Computed values

With PBEsol, we obtain for SrLaGaO₄ [I4mm, #107] a unit cell volume (Z = 2) of 184.3 Å³.
Calculations on Ni₂AgPb [P4/mmm, #123] with r2SCAN yield a unit cell volume of 61.12 Å³ and a number of atoms in the cell of 4.
With r2SCAN+U, we obtain for alpha-Pb₃V₂O₈ a unit cell volume of 398.1 Å³, a number of atoms in the cell of 26 and a volume per atom of 15.31 Å³.
With PET-OMat-S (machine-learned potential), we obtain for CaP₃ [C2/m, #12] a unit cell volume (Z = 4) of 323.5 Å³.
With r2SCAN, we obtain for Cs2PbGe [R3] a unit cell volume (hexagonal axes) of 8874 Å³ and a number of formula units Z of 48.
Calculations on ordered Ba₀.₅Sr₀.₅TiO₃ [P4mm, #99] with r2SCAN yield a unit cell volume of 124.3 Å³ and a number of atoms in the cell of 10.
With WC, we obtain for Sr₂HfNbO₆ [I4/m, #87] a unit cell volume (20 atoms) of 264.4 Å³.
Calculations on NbVN₂ [P3m1, #156] with HSE06 yield a unit cell volume of 46.23 Å³ and a number of formula units Z of 1.
With PET-OMAD-S (machine-learned potential), we obtain for BaCa₃ZnAg [Imm2, #44] a unit cell volume of 764.6 Å³ and a number of formula units Z of 4.
With r2SCAN, we obtain for Ca2As2O7 [P21/c] a unit cell volume (44 atoms) of 594.4 Å³.
Calculations on beta-Sn₃N₄ with PET-MAD-S 1.6 (machine-learned potential) yield a unit cell volume (14 atoms) of 234.6 Å³.
Calculations on KAu₃Cd₂ [Cmcm, #63] with r2SCAN yield a unit cell volume (24 atoms) of 601.0 Å³.
With HSE06, we obtain for Zr₂AgIn [Pmmm, #47] a unit cell volume (4 atoms) of 83.62 Å³.
With optPBE-vdW, we obtain for U₂Co₂Sn [P4/mbm, #127] (remark: doubtful) a unit cell volume (10 atoms) of 184.9 Å³ and a volume per atom of 18.49 Å³.
Calculations on YZrSn [I4/mmm, #139] with r2SCAN yield a unit cell volume of 316.4 Å³, a number of formula units Z of 4 and a volume per atom of 26.37 Å³.
With r2SCAN, we obtain for Sc₉Zr₄Al₁₁ [Cmmm, #65] a unit cell volume of 948.0 Å³, a number of formula units Z of 2 and a volume per atom of 19.75 Å³.